Simulation summary

Compound; Space group; Method; Result
Ti3Te7; C2/m; r2SCAN+rVV10; "density 6.02 g/cm³; energy above competing phases 10 meV/atom; cohesive energy 3.97 eV/atom; states at Fermi level 0.37 per eV per atom"
ordered Cu₂Hg₀.₅Zn₀.₅SiS₄; P4̄2m; r²SCAN; "density 4.66 g/cm³; cohesive energy 3.73 eV/atom"